DFT results

We ran r2SCAN+rVV10 on CdHgSeTe in R3m (at 300 K) and found that its wavenumber below which vibrational modes carry 50% of the heat current is 33 1/cm and its wavenumber below which vibrational modes carry 90% of the heat current is 84 1/cm.